Calculated properties

At the r2SCAN level, Sr2RuNbO6 (I4/m, #87) shows a largest atomic moment of 0.63 μB, a magnetisation of 0.09 T, a size of the spin polarisation at Fermi level of 100 % and a lead of parallel spins over the best other order of 39 meV per magnetic atom.

At the r²SCAN+U+rVV10 level, ZnMn2Cl6 (C2/c, #15) shows an electrons per atom (filled shells, Zn 3d) of 10, a band centre from the valence band top (filled shells, Zn 3d) of -5.36 eV, an electrons per atom (filled shells, Mn 3d) of 5.2, a band centre from the valence band top (filled shells, Mn 3d) of -2.93 eV, an electrons per atom (filled shells, Cl 3p) of 5.6 and a band centre from the valence band top (filled shells, Cl 3p) of -2.31 eV.

At the r2SCAN level, Zr5SnGe2 (I4/mcm, #140) shows a volume of 20.8 Å³/atom.

At the r2SCAN level, Pd2HfF8 (C2/m, #12) shows an energy above hull of 69 meV/atom, a cohesive energy of 4.52 eV/atom, a density of 5.87 g/cm³ and a formation energy with spin-orbit coupling of -2.553 eV/atom.

At the r²SCAN+rVV10 level, MgSn3O4 (P4mm, #99) shows a hole mass (harmonic mean over directions) of 0.904 m_e.

According to r2SCAN, La2PtAu2 (C2/m, #12) has a shear modulus of 20.9 GPa, a Young's modulus of 56.8 GPa, a Poisson ratio of 0.36, a density of 11.4 g/cm³, a hydrostatic bulk modulus of 61.1 GPa and a universal anisotropy index of 1.3.

According to HSE06, Pb3SnS4 (R-3m, #166) has a volume of 26.1 Å³/atom.

According to r2SCAN, Sn_Ge or Sn_Si substitutional defect at the C49-TiSi2(010)/Si0.5Ge0.5(001) interface (1.62 × 10¹⁴ atoms per square centimeter) (remark: an idealized interface; this method failed its lab check) has an electron barrier of 0.46 eV and a hole barrier of 0.13 eV.

According to r2SCAN, Na4AuSn (Fmmm, #69) has a wavelength (dip in reflectance) of 580 nm and a reflectance (dip in reflectance) of 40 %.

At the r²SCAN+rVV10 level, Pb2SO (Pmc21) shows a formation energy of -0.82 eV/atom.

According to r²SCAN+rVV10, a film of Cu(111) on IrSi(011) has a work of separation of 3.16 J/m², a work of adhesion (at most twice the metal's surface energy) of 3.16 J/m², a contact angle of 45 degrees and a spacing of 1.74 Å.

At the r2SCAN level, Sc2TeSe (R3m) shows a formation energy of -1.57 eV/atom.

At the r2SCAN level, YIrAl2 (Cmcm, #63) shows a states at the Fermi level of 0.60 per eV per atom.

At the HSE06 level, AgTaO3 (R3c, #161) shows a calculated least direct gap of 3.61 eV.

At the phonons alone in r²SCAN, at 300 K level, TiVP (Pnma, #62) shows a mean free path of electrons at 300 K of 7.1 nm and a phonon-limited resistivity at 300 K of 34.00 μΩ cm.

According to r2SCAN, the 193Ir Mössbauer spectrum of Mn2Ir5SiB2 (P4/mbm, #127) has a mean isomer shift against Ir metal of -0.50 mm/s.

According to r²SCAN+SOC, InPS2Se2 (P1, #1) has a calculated band gap of 2.35 eV.

According to HSE06+D3(BJ), WVS3Se (P3m1, #156) has a density of states within about 0.2 eV of the Fermi level of 0.069 states/eV per atom, a spin polarisation near the Fermi level of 19.63 %, a shear modulus (Hill average) of 48.80 GPa, a Young's modulus (Hill average) of 117.6 GPa, an elastic constant C11 of 216.6 GPa and an elastic constant C12 of 34.44 GPa.

At the r²SCAN+U level, MnSnO4 (I-4m2, #119) (calculated at 600 K) shows a cubic forces at classical thermal displacements percent of harmonic of 19, a four phonon percent of heat carrying phonons scattering of 15 and a tunnelling percent of conductivity of 7.

According to r²SCAN+rVV10, Cs2TlAg3Cl6 (P4/mmm) has an electron mass (in the ab plane) of 0.40 m_e and an electron mass (along c) of 0.70 m_e.

According to r²SCAN+rVV10 shifted to the HSE06 gap, YScSe3 (C2) has a refractive index at long wavelengths of 2.71, an electronic permittivity of 7.36, a refractive index at 589 nm of 3.09, a birefringence at long wavelengths of 0.018, a birefringence at 589 nm of 0.115 and an onset of direct absorption at 1 per μm of 2.41 eV.

At the HSE06+SOC level, n-type conduction in ZrP2S6 (P42/m, #84) shows a Seebeck coefficient at 600 K (doping 1e+18 per cm³) of -569 μV/K, a Seebeck coefficient at 600 K (doping 1e+19 per cm³) of -372 μV/K, a Seebeck coefficient at 600 K (doping 1e+20 per cm³) of -189 μV/K and a Seebeck coefficient at 600 K (doping 1e+21 per cm³) of -75 μV/K.

According to r²SCAN0, Mg7CdWO4(SO4)7 (Cm, #8) has a volume of 11.4 Å³/atom.

According to r²SCAN with HSE06 band edges, a substitutional Mn impurity at the Zn site in cubic spinel ZnIn2O4 (at the defect's most favorable μ limit) (remark: further charges may be stable; Its formation energy is below zero at every Fermi level, so either the crystal takes up this defect in bulk, or a competing phase that would limit it isn't listed) has a formation energy with Fermi level at valence band top (charge +5) of -3.07 eV, a formation energy with Fermi level at valence band top (charge +3) of -4.02 eV, a formation energy with Fermi level at valence band top (charge +2) of -3.04 eV and a formation energy with Fermi level at valence band top (charge +1) of -1.86 eV.